Calculated properties

Crystal; Symmetry; Case; Theory; Remark; Result
Ba1 Cl1 Se1; Immm; -; r2SCAN+rVV10 shifted to the HSE06 gap; -; "theoretical absorption onset relative to the band gap 2.27 eV; direct-transition absorption onset at α = 10 × 10⁴ cm⁻¹ 4.59 eV; direct absorption coefficient at 589 nm 0.00 per μm; theoretical maximum power conversion efficiency of a 0.5 μm thick solar cell from direct absorption 0.5 %"
MoCr8; I4/mmm; -; DFT-PBEsol; -; ΔE_f 0.0 eV per atom
Pm-3m KZnF3(110) on Pm-3m SrTiO3(110), fit 2; -; -; r2SCAN+rVV10 with HSE06 band edges; -; "valence-band offset (KZnF3 minus SrTiO3) -1.89 eV; conduction-band offset (KZnF3 minus SrTiO3) 1.15 eV"
Ac1 Cr1 O3; Pm-3m; -; r2SCAN with spin–orbit coupling; -; m_orb(Cr) for M ∥ a -0.021 μ_B
Ba4IrO6; R-3c; -; DFT-r2SCAN; -; "Ba phonon band center 105 cm^-1; Ir phonon band center 171 cm^-1; O phonon band center 343 cm^-1"
CrIr5; P-62m; -; DFT-r2SCAN; -; Cr spin moment magnitude (with SOC) 2.20 μ_B
CuPtO2; Pmna; -; DFT-r2SCAN; -; bulk modulus B 183 GPa
C10H10N2; Fdd2; -; r2SCAN+rVV10 shifted to the HSE06 gap; -; "direct-transition absorption onset at α = 1 × 10⁴ cm⁻¹ 4.19 eV; theoretical absorption onset relative to the band gap 0.21 eV; direct-transition absorption onset at α = 10 × 10⁴ cm⁻¹ 4.24 eV; direct absorption coefficient at 589 nm 0.00 per μm; theoretical maximum power conversion efficiency of a 0.5 μm thick solar cell from direct absorption 0.0 %"
Co1 Cu2 Sc8; C2/m; -; DFT-r2SCAN; -; "intraband plasma frequency 1.49 eV; Fermi velocity v_F (rms) 1.81 ×10⁵ m/s; ρ_0λ product 42.6 ×10⁻¹⁶ Ω m²; smallest principal plasma frequency 1.21 eV; plasma frequency along the direction where it is highest 1.63 eV; product of resistivity and electron mean free path along the most favourable axis 37.5 ×10⁻¹⁶ Ω m²"
orthorhombic BaNi2P4; -; -; AM05; -; N(E) within ~0.2 eV of E_F 0.329 states/eV per atom
Gd2Ru3Al; P63/mmc; (10-11) surface; DFT-r2SCAN; -; γ_surf 1.7 J/m^2
Co2 Fe1; Cmcm; -; DFT-r2SCAN; -; "ε_2 at 0.5 eV excluding the intraband (Drude) term 40; ε_2 at 0.75 eV excluding the intraband (Drude) term 23; ε_2 at 1 eV excluding the intraband (Drude) term 16; ε_2 at 1.25 eV excluding the intraband (Drude) term 11; ε_2 at 1.5 eV excluding the intraband (Drude) term 12; ε_2 at 2 eV excluding the intraband (Drude) term 15"
I41md NbAs(101) on R-3m YOF(0001); -; -; r2SCAN+rVV10; this method failed a lab check: work of separation; separation work 0.62 J/m^2
orthorhombic gersdorffite (NiAsS); -; -; PET-OMat-S (machine-learned potential); -; ΔE_f -0.3 eV per atom
Cd4 S1 Se1 Te2; I-42m; hole carriers; HSE06 with spin–orbit coupling; -; "thermoelectric power (TEP) at 600 K with doping of 1e+18 per cubic centimetre 545 uV/K; thermoelectric power (TEP) at 600 K with doping of 1e+19 per cubic centimetre 353 uV/K; thermoelectric power (TEP) at 600 K with doping of 1e+20 per cubic centimetre 193 uV/K; thermoelectric power (TEP) at 600 K with doping of 1e+21 per cubic centimetre 84 uV/K"
C18H30O2; P-1; -; r2SCAN+rVV10; -; average electron effective mass 2.90 m_e
Ge3 Mg2 O8; P4_332; element: O; harmonic phonons in HSE06 (as a correction to r2SCAN's); -; "HSE06 rms displacement of O along one axis at 0 K 0.0513 Å; HSE06 rms displacement of O along one axis at 298 K 0.072 Å"
O5 Pd1 Sr1 V1; P-1; -; DFT-r2SCAN; -; "size of the V NMR quadrupolar coupling C_Q 3.15 MHz; max. NQR freq. (V) 0.620 MHz"
crystalline IrPt on amorphous HfSiO4; -; -; DFT-r2SCAN; "a learned potential made the glass; this method failed its lab check"; effective gate work function φ_m,eff 5.655 eV
Ce4 Mg1 O12 Ti3; P-1; -; r2SCAN+U; -; "hull distance 0.0 meV per atom; theoretical density 6.22 g/cc"
Ag1 Ba1 Sc1 Se3; P2_1/m; Ag-on-Ba antisite, in the growth limit that most favours this defect; r2SCAN+rVV10 with HSE06 band edges; -; "E_form at the VBM (q = 0) 1.15 eV; E_form at the VBM (q = -1) 1.18 eV"
Ca2ZnO3; Immm; electrons; HSE06 with spin–orbit coupling; -; "thermoelectric power (TEP) at 600 K with doping of 1e+18 per cubic centimetre -456 uV/K; thermoelectric power (TEP) at 600 K with doping of 1e+19 per cubic centimetre -263 uV/K; thermoelectric power (TEP) at 600 K with doping of 1e+20 per cubic centimetre -99 uV/K"
Ni9 Sb1 Si2; P4/mmm; -; DFT-r2SCAN; -; ΔE_f -0.3 eV per atom
Cu2ZrTe3; P21/m; -; r2SCAN+rVV10; -; "average volume of copper atoms by Bader partitioning 14.4 Å3; average volume of zirconium atoms by Bader partitioning 14.8 Å3; average volume of tellurium atoms by Bader partitioning 37.3 Å3"
Ag1 Cu1 Ga1 In1 Te4 (001); I-4; terminated by half a layer of Te over AgGa, from the bulk band edges; DFT-HSE06; -; surface ionization energy 4.8 eV
In1 Mg1 S4 Y1; Imma; conduction electrons; HSE06 with spin–orbit coupling; -; "thermoelectric power (TEP) at 900 K with doping of 1e+18 per cubic centimetre -446 uV/K; thermoelectric power (TEP) at 900 K with doping of 1e+19 per cubic centimetre -253 uV/K; thermoelectric power (TEP) at 900 K with doping of 1e+20 per cubic centimetre -98 uV/K"
Cu1 Si2 Zr1; P4/nmm; at the lattice parameters of ZrCuGe2; r2SCAN+rVV10; -; N(E) within ~0.2 eV of E_F 0.399 states/eV per atom
Pb1 S4 Sr3; Pm-3m; -; DD-RSH-CAM with spin-orbit coupling; -; theoretical DD-RSH-CAM E_g(min. direct) − E_g(fundamental) 0.00 eV
Ca2 Ir1 N1 Pt1; P4/mmm; -; DFT-r2SCAN; -; "average net Bader charge per Ca atom 1.43 e; average net Bader charge per Ir atom -0.13 e; average net Bader charge per Pt atom -1.39 e; average net Bader charge per N atom -1.35 e"
Fe1 V2 W1; Pmma; -; DFT-r2SCAN; -; "position of the reflectivity dip 410 nm; dip reflectance 55 %"
O1 Si1 Sr3; Pnma; neutral Si monovacancy, silicon-rich environment; r2SCAN+rVV10; -; "defect formation energy without geometry optimisation 3.30 eV; change in net magnetisation 0.0 μ_B"
LaIr2AlB; Cmcm; -; DFT-r2SCAN; -; "ε_2 at 0.5 eV excluding the intraband (Drude) term 46; ε_2 at 0.75 eV excluding the intraband (Drude) term 34; ε_2 at 1 eV excluding the intraband (Drude) term 23; ε_2 at 1.25 eV excluding the intraband (Drude) term 23; ε_2 at 1.5 eV excluding the intraband (Drude) term 23; ε_2 at 2 eV excluding the intraband (Drude) term 16"